DFT results

Formula  Symmetry  Functional  Net magnetic moment [μB per atom]
Co7Zn  Im-3m  r²SCAN  1.60
Heusler InPd₂Mg  -  r²SCAN  0.00